Computed values

MnGaSi in I4/mmm, biaxially strained by +1% in the (001) plane by r2SCAN => strain normal to the (001) plane -0.618 %
Nb2Si3C5 in I-4m2, -1.2% biaxial strain in the (001) plane by r2SCAN => strain normal to the (001) plane 1.023 %